DFT results

C10H9Cl2NO3 in P-1
functional: r2SCAN+rVV10 shifted to the HSE06 gap
refractive index n (λ → ∞): 1.80
clamped-ion dielectric permittivity ε(∞): 3.23
n(589 nm): 1.86
optical birefringence (λ → ∞): 0.325
Δn at 589 nm: 0.371
Abbe number: 14

C28H16Cu2FeN12 in P-1
functional: r2SCAN+rVV10 shifted to the HSE06 gap
refractive index n (λ → ∞): 1.90
clamped-ion dielectric permittivity ε(∞): 3.59
n(589 nm): 1.98
optical birefringence (λ → ∞): 0.355
Δn at 589 nm: 0.414
photon energy at which the direct absorption coefficient reaches 1 μm⁻¹: 2.76 eV

Ga2SiO4F2 in Pnma
functional: r2SCAN shifted to the HSE06 gap
refractive index n (λ → ∞): 1.66
clamped-ion dielectric permittivity ε(∞): 2.76
n(589 nm): 1.67
optical birefringence (λ → ∞): 0.029
Δn at 589 nm: 0.030
Abbe number: 78

KVI4 in P-1
functional: r2SCAN+U+rVV10 shifted to the HSE06 gap
refractive index n (λ → ∞): 2.23
clamped-ion dielectric permittivity ε(∞): 4.99
n(589 nm): 2.13
optical birefringence (λ → ∞): 0.285
Δn at 589 nm: 0.346
photon energy at which the direct absorption coefficient reaches 1 μm⁻¹: 1.64 eV